Calculated properties

Mn3Co6Sn2Te (Immm) | r²SCAN | unit cell volume: 318.7 Å³ | number of formula units Z: 2
ordered RuAs1.5P0.5 (Pm) | HSE | unit cell volume: 95.68 Å³ | number of atoms in the cell: 6 | volume per atom: 15.95 Å³